* monoclinic Sn2SrZn (P21/m): r2SCAN absorptive part ε_2 of the interband dielectric function averaged from 800 to 2500 nm 18
* Sc3P2 (Pnma): r2SCAN absorptive part ε_2 of the interband dielectric function averaged from 800 to 2500 nm 25
* Hf3ZrSi2 (Fmm2): r2SCAN absorptive part ε_2 of the interband dielectric function averaged from 800 to 2500 nm 28
* tetragonal CaPPt (I41md): r2SCAN absorptive part ε_2 of the interband dielectric function averaged from 800 to 2500 nm 16
* Cu2Ag3Au8 (P2/m): r2SCAN absorptive part ε_2 of the interband dielectric function averaged from 800 to 2500 nm 36
* hexagonal Fe3Hf2Ir (P63/mmc): r2SCAN absorptive part ε_2 of the interband dielectric function averaged from 800 to 2500 nm 52
* tetragonal Al3Co2 (I4/mmm): r2SCAN absorptive part ε_2 of the interband dielectric function averaged from 800 to 2500 nm 16
* YSc2Zn2 (Cmcm): r2SCAN absorptive part ε_2 of the interband dielectric function averaged from 800 to 2500 nm 25